Calculated properties

r2SCAN+U fit to orders gives tetragonal Mn4 O6 Si1 (I-4, No. 82) (transition: Néel) a molecular-field Néel point (fit to ordered spin states) of 311 K, a θ_CW (fit to energies of magnetic configurations) of -527 K, a magnon band width W_mag (fit to spin configurations) of 39 meV and a magnon velocity v_m by energy-mapping analysis of 11.5 km/s.
r2SCAN fit to orders gives chalcopyrite AgFeSe2 (I-42d, No. 122) (transition: Néel) a molecular-field Néel point (fit to ordered spin states) of 1484 K and a θ_CW (fit to energies of magnetic configurations) of -2017 K.
r2SCAN+rVV10 fit to orders, mean field gives Rb2CuFeCl6 (Fm-3m) (transition: Néel) a molecular-field Néel point (fit to ordered spin states) of 158 K.
r2SCAN fit to orders, mean field gives monoclinic Co1 F3 (C2/c, No. 15) (transition: Néel) a molecular-field Néel point (fit to ordered spin states) of 616 K.
r2SCAN+U fit to orders predicts that cubic Ca1 F6 Mo1 (Fm-3m, No. 225) (transition: Néel) has a molecular-field Néel point (fit to ordered spin states) of 3 K, a θ_CW (fit to energies of magnetic configurations) of -4 K, a magnon band width W_mag (fit to spin configurations) of 1 meV and a magnon velocity v_m by energy-mapping analysis of 0.5 km/s.
r2SCAN+U fit to orders, mean field gives tetragonal Co1 O2 Rb1 (I-42d, No. 122) (transition: Néel) a molecular-field Néel point (fit to ordered spin states) of 1159 K.